Computed values

ilmenite-type ZnSiO3 (R-3), (11-23) surface, ending in Zn over 2 O / DFT (r2SCAN) / surface energy per unit area 1.09 J m-2